DFT results

| compound | symmetry | case | method | remark | result |
|---|---|---|---|---|---|
| B1 Ca2 Ni6 P1 | R3̄m | - | r2SCAN | - | 400–700 nm absorption cross section per volume of a sphere in water in the small-particle limit 25 μm²/μm³; 700–1350 nm absorption cross section per volume of a sphere in water in the small-particle limit 5.7 μm²/μm³ |
| Ag5 Ir1 Sc6 | Immm | Ir-193 Moessbauer spectrometry | r2SCAN | - | δ(Ir) relative to metallic Ir 2.12 mm/s |
| Ba1 F2 H1 La1 O1 | P2₁/m | - | r2SCAN+rVV10 | - | volumetric mass density 5.64 g/cm^3; formation energy ΔE_cp relative to the most competing phases 52 meV/atom; cohesion energy 5.52 eV per atom |
| K3CeV2O8 | P-3m1 | - | HSE06 | - | max abs(m) in Ce atomic spheres 0.94 Bohr magnetons |
| Al4 Ca2 Ir1 Pt3 | P4̄m2 | - | r2SCAN | - | unscreened Drude plasma energy 4.33 eV; minimum unscreened ħω_p over polarizations 3.76 eV; energy of the lowest plasmon mode 15.11 eV; Q_LSP (−ε′/ε″) at 633 nm 0.43; α_s (opaque sample) 35 %; visible light transmission (VLT) through a 10 nm film 28 % |
| Ga1 Ir3 | Cmmm | - | HSE12 | - | mean atomic volume 14.0 Å^3/atom |
| monoclinic ZrO2 | P21/c | C on O's site next to Sr on Zr's site | HSE06 | C_O–Sr_Zr(+4) is lower with its parts further apart; the host may rearrange around C_O–Sr_Zr(+4); C_O–Sr_Zr(+4) may not be converged | (+4/+2) transition level above the valence band 2.71 eV; (+4/+2) transition level below the conduction band 2.50 eV |
| Au2 Br3 Cl1 Cs6 | C2/m | - | r2SCAN+rVV10 | - | main component V_zz of the EFG tensor at Cl 0.13 ×10²¹ V/m²; electric field gradient asymmetry η at the chlorine nucleus 0.63; absolute value of eQV_zz/h at the chlorine nucleus 0.258 MHz; Cl NQR frequency ν_NQR (highest line) 0.137 MHz |
| F6 Ge1 Sr1 | Fm3̄m | (110) slab, 14.9 Å thin film | HSE06 | - | surface energy γ 0.55 J/m² |
| Fe2 Ni5 Pt1 | Cmmm | +1.5% isotropic strain within the (001) plane | WC | - | density of states within about 0.2 eV of the Fermi energy 0.736 states/eV per atom; spin polarization near E_F -58.05 %; maximum site-projected spin moment 2.913 Bohr magnetons |
| Cu2HfTe2Se | C2/m | Cu vacancy, site 4i at 0.29 0 0.58 | r2SCAN with HSE06 band edges | - | (0/-1) acceptor level above the valence band 0.02 eV; (0/-1) acceptor level below the conduction band 0.86 eV |
| Al1 S3 Sr2 | Pc | - | r2SCAN | - | computed bandgap 2.07 eV |
| monoclinic MnSO₃·3H₂O | - | - | r2SCAN+U+rVV10 | - | m_dh* 17 m₀; VB effective density of states at 300 K 1.8e+21 cm⁻³; energy separation to the next valence band of the same spin 0.00 eV |
| Al2 Ba3 P4 | C2/c | - | r2SCAN + SOC | - | intrinsic Seebeck coefficient at 900 K with DOS scattering 31 μV K⁻¹ |
| C1 Sb6 Ti10 | P3̄1m | - | r2SCAN | - | unscreened Drude plasma energy 2.11 eV; minimum unscreened ħω_p over polarizations 1.84 eV; energy of the lowest plasmon mode 17.91 eV; α_s (opaque sample) 47 %; visible light transmission (VLT) through a 10 nm film 26 %; spectral extent of optical hyperbolicity 0.00 eV |
| Co6 Ge1 La12 | Im3̄ | - | r2SCAN | - | formation energy -0.08 eV per atom |
| Al6 Ir1 Li3 Ru2 | P3̄m1 | (101̄2) slab | r2SCAN | - | work function 3.88 eV |
| YMgAlS4 | Imma | - | r2SCAN | - | convex hull distance ΔE_hull 63 meV/atom; cohesion energy 4.77 eV per atom; volumetric mass density 2.97 g/cm^3 |
| S4 V1 Zr1 | Cm | constrained to the ZrMoS₄ lattice | r2SCAN+D3(BJ) | - | density of states within about 0.2 eV of the Fermi energy 0.322 states/eV per atom; spin polarization near E_F 69.14 %; maximum site-projected spin moment 1.045 Bohr magnetons |
| Al2 Ge1 La1 Pd1 | I4mm | - | r2SCAN | - | Fermi-level DOS projected onto La 5d orbitals (per eV per La atom) 0.42; Fermi-level DOS projected onto La 4f orbitals (per eV per La atom) 0.056; Fermi-level DOS projected onto Pd 4d orbitals (per eV per Pd atom) 0.10; Fermi-level DOS projected onto Al 3p orbitals (per eV per Al atom) 0.21; Fermi-level DOS projected onto Ge 4s orbitals (per eV per Ge atom) 0.010; Fermi-level DOS projected onto Ge 4p orbitals (per eV per Ge atom) 0.14 |
| Al2 Ga1 In1 S6 | R3 | Al-site Hg (site 1 of 2), substituted fraction x = 1/6 | HSE06 | doubtful: a hybrid seldom loses a moment, so this one has probably kept a false state from its start | computed widest DOS gap near the Fermi level E_F 2.069 eV; computed E_LUMO − E_HOMO 0.000 eV; M_tot per cell 0.000 Bohr magnetons; maximum site-projected spin moment 0.000 Bohr magnetons |
| Ba3 Ca1 Te4 | Cmmm | +1% isotropic strain within the (001) plane | optB88-vdW | - | mean atomic volume 41.4 Å^3/atom |
| F9 Na2 Pb1 Rb3 | P3̄m1 | - | r2SCAN | - | convex hull distance ΔE_hull 25 meV/atom; cohesion energy 3.73 eV per atom; volumetric mass density 4.38 g/cm^3; formation energy per atom including spin-orbit coupling -2.707 eV per atom |
| SrAgScTe3 | P21/m | electrons | r2SCAN + SOC | The undoped crystal's own electrons and holes change the coefficient by 10 μV/K or more up to 10¹⁸ per cm³ at 600 K and up to 10¹⁹ at 900 K, and the second set's often at heavier doping and lower temperature too. Those values hang on the gap, and on giving electrons and holes the same relaxation time. r2SCAN usually makes a gap too narrow. HSE06 gives these bands a gap of 0.81 eV | S (900 K, doping 1e+18 cm⁻³) -50 μV K⁻¹; S (900 K, doping 1e+19 cm⁻³) -264 μV K⁻¹; S (900 K, doping 1e+20 cm⁻³) -194 μV K⁻¹; S (900 K, doping 1e+21 cm⁻³) -56 μV K⁻¹ |